[r2SCAN+rVV10] a-Ge10As40Te50 (at.%) (remark: a learned potential made the glass; this method failed its lab check; its conductivities tend to be low): thermal conductivity at 600 K from Allen-Feldman theory = 0.133 W m⁻¹ K⁻¹
[r2SCAN] AgNb2F11 (space group Ibam, no. 72): splitting of the top two valence bands = 0.00 eV
[PET-MAD-S 1.6 (machine-learned potential)] Cu2Ga4As2Se3S (space group C2, no. 5): bulk modulus = 65 GPa
[r2SCAN with HSE06 band edges] sinoite (disilicon dinitride oxide), N vacancy (V_N) (remark: further charges may be stable): (+/0) level relative to the valence band maximum = 2.99 eV, (+/0) level's depth below the conduction band minimum = 3.62 eV, (0/-) level relative to the valence band maximum = 3.72 eV, (0/-) level's depth below the conduction band minimum = 2.88 eV, (-/2-) level relative to the valence band maximum = 6.09 eV, (-/2-) level's depth below the conduction band minimum = 0.51 eV